Simulation summary

La6CoGa3 (space group P21/c)
functional: r2SCAN
magnetization M: 0.0 μB/atom